Calculated properties

Formula & Space group & Functional & Remark & Result \\
\hline
orthorhombic GeHg2O4 & Fddd & r²SCAN+rVV10 & - & volume of the conventional unit cell (Z = 8) 802.5 Å³; volume per atom 14.33 Å³ \\
trigonal F6KTcTl & P-31c & r²SCAN & - & volume of the conventional unit cell 337.1 Å³; number of formula units Z 2 \\
tetragonal CuDyOSe & P4/nmm & CHGNet 0.3.0 (machine-learned potential) & not the ground state & volume of the conventional unit cell 134.5 Å³; number of formula units Z 2 \\
La4Zn2O & I4/mmm & r²SCAN & - & volume of the conventional unit cell 377.4 Å³; number of atoms in the cell 14 \\
face-centered cubic Au & - & PBEsol & - & volume of the conventional unit cell 67.98 Å³; number of atoms in the cell 4 \\
cubic AlHfIrRu & F-43m & LAK & - & volume of the conventional unit cell (16 atoms) 249.4 Å³ \\
triclinic As3Cr3La & P1 & r²SCAN+rVV10 & - & volume of the conventional unit cell 520.0 Å³; number of atoms in the cell 28; volume per atom 18.57 Å³ \\
monoclinic S2SeTe2Zn5 & Cm & Stillinger-Weber (force field) & - & volume of the conventional unit cell 477.7 Å³; number of formula units Z 2 \\